Formula, Symmetry, Theory, Result
monoclinic C16H14BrNO2, P21, r2SCAN+rVV10, DOS effective mass md* of the conduction band 4.7 m_0; effective density of states in the conduction band at room temperature 2.6e+20 per cm³; energy offset of the second conduction band from the first 0.26 eV; valence-band hole effective mass 42 m_0; effective hole mass for density of states calculations 16 m_0; NV (300 K) 1.7e+21 per cm³
rhombohedral CrAt3, R-3, r2SCAN+rVV10, DOS effective mass md* of the conduction band 5.7 m_0; effective density of states in the conduction band at room temperature 3.4e+20 per cm³; spacing of the two lowest conduction bands in the spin channel of the CBM 0.00 eV; separation between Ec↑ and Ec↓ 1.40 eV; valence-band hole effective mass 1.1 m_0; effective hole mass for density of states calculations 1.7 m_0
pavonite (AgBi3S5), -, r²SCAN, DOS effective mass md* of the conduction band 0.50 m_0; effective density of states in the conduction band at room temperature 8.8e+18 per cm³; energy offset of the second conduction band from the first 0.11 eV; valence-band hole effective mass 0.81 m_0; effective hole mass for density of states calculations 0.98 m_0; NV (300 K) 2.4e+19 per cm³
monoclinic Pu(OH)2Cl, P21/m, r²SCAN, DOS effective mass md* of the conduction band 6.4 m_0; effective density of states in the conduction band at room temperature 4.1e+20 per cm³; spacing of the two lowest conduction bands in the spin channel of the CBM 0.10 eV; effective hole mass for density of states calculations 26 m_0; NV (300 K) 3.3e+21 per cm³; energy separation to the next valence band of the same spin 0.00 eV
rhombohedral KZn4P3, R-3m, r²SCAN, DOS effective mass md* of the conduction band 2.4 m_0; effective density of states in the conduction band at room temperature 9.3e+19 per cm³; energy offset of the second conduction band from the first 0.78 eV; valence-band hole effective mass 0.51 m_0; effective hole mass for density of states calculations 1.1 m_0; NV (300 K) 2.9e+19 per cm³
triclinic C4H18N2O9P2, P-1, r2SCAN+rVV10, DOS effective mass md* of the conduction band 1.0 m_0; effective density of states in the conduction band at room temperature 2.5e+19 per cm³; energy offset of the second conduction band from the first 1.13 eV; valence-band hole effective mass 12 m_0; effective hole mass for density of states calculations 8.7 m_0; NV (300 K) 6.4e+20 per cm³
triclinic Ni2InGeO6, P1, r2SCAN+U, DOS effective mass md* of the conduction band 8.3 m_0; effective density of states in the conduction band at room temperature 6e+20 per cm³; spacing of the two lowest conduction bands in the spin channel of the CBM 1.80 eV; valence-band hole effective mass 5.5 m_0; effective hole mass for density of states calculations 6.7 m_0; NV (300 K) 4.4e+20 per cm³
orthorhombic NaLi2AsO4, Pmn21, r²SCAN, DOS effective mass md* of the conduction band 0.53 m_0; effective density of states in the conduction band at room temperature 9.6e+18 per cm³; energy offset of the second conduction band from the first 1.97 eV; valence-band hole effective mass 6.1 m_0; effective hole mass for density of states calculations 5.7 m_0; NV (300 K) 3.4e+20 per cm³
C12H13N2O8V, P-1, r2SCAN+rVV10, DOS effective mass md* of the conduction band 5.2 m_0; effective density of states in the conduction band at room temperature 3e+20 per cm³; energy offset of the second conduction band from the first 0.15 eV; valence-band hole effective mass 30 m_0; effective hole mass for density of states calculations 14 m_0; NV (300 K) 1.3e+21 per cm³
monoclinic Sr4BiO7, P21, r²SCAN, DOS effective mass md* of the conduction band 6.1 m_0; effective density of states in the conduction band at room temperature 3.8e+20 per cm³; spacing of the two lowest conduction bands in the spin channel of the CBM 0.00 eV; separation between Ec↑ and Ec↓ 1.65 eV; valence-band hole effective mass 4.9 m_0; effective hole mass for density of states calculations 4.9 m_0
C5H5BrN2, P21/c, r2SCAN+rVV10, DOS effective mass md* of the conduction band 9.1 m_0; effective density of states in the conduction band at room temperature 6.9e+20 per cm³; energy offset of the second conduction band from the first 0.00 eV; valence-band hole effective mass 24 m_0; effective hole mass for density of states calculations 15 m_0; NV (300 K) 1.5e+21 per cm³
monoclinic ZnInGaTe2S2, C2, r2SCAN+rVV10, DOS effective mass md* of the conduction band 0.33 m_0; effective density of states in the conduction band at room temperature 4.7e+18 per cm³; energy offset of the second conduction band from the first 1.17 eV; valence-band hole effective mass 0.39 m_0; effective hole mass for density of states calculations 0.88 m_0; NV (300 K) 2.1e+19 per cm³
Y2SiBr2, R-3m, r2SCAN+rVV10, DOS effective mass md* of the conduction band 2.7 m_0; effective density of states in the conduction band at room temperature 1.1e+20 per cm³; energy offset of the second conduction band from the first 2.37 eV; valence-band hole effective mass 1.0 m_0; effective hole mass for density of states calculations 2.4 m_0; NV (300 K) 9.3e+19 per cm³
monoclinic BiMoO4Br, C2/m, r²SCAN, DOS effective mass md* of the conduction band 2.3 m_0; effective density of states in the conduction band at room temperature 8.7e+19 per cm³; energy offset of the second conduction band from the first 0.36 eV; valence-band hole effective mass 1.8 m_0; effective hole mass for density of states calculations 8.0 m_0; NV (300 K) 5.7e+20 per cm³
NaLiFe(PO4)F, Pnma, r2SCAN+U, DOS effective mass md* of the conduction band 9.1 m_0; effective density of states in the conduction band at room temperature 6.9e+20 per cm³; spacing of the two lowest conduction bands in the spin channel of the CBM 0.00 eV; separation between Ec↑ and Ec↓ 0.23 eV; valence-band hole effective mass 10 m_0; effective hole mass for density of states calculations 8.8 m_0
C14H17NO2, P21, r2SCAN+rVV10, DOS effective mass md* of the conduction band 4.6 m_0; effective density of states in the conduction band at room temperature 2.5e+20 per cm³; energy offset of the second conduction band from the first 0.04 eV; valence-band hole effective mass 5.8 m_0; effective hole mass for density of states calculations 8.4 m_0; NV (300 K) 6.2e+20 per cm³